trigonal lithium thallium manganese bromide LiTlMnBr₆ in #149 | r2SCAN+U+rVV10 | Curie–Weiss temperature -60 K
rhombohedral cesium bismuth cobalt chloride CsBiCo₂Cl₈ in #148 | r2SCAN+U+rVV10 | Curie–Weiss temperature -1.9 K